PET-OMAD-S (machine-learned potential) run on VMoN2 in P-3m1 (remark: doubtful: the cell's symmetry or starting geometry may have kept it from a lower structure) finished: cell volume V = 36.40 Å³, number of formula units Z = 1, volume per atom = 9.100 Å³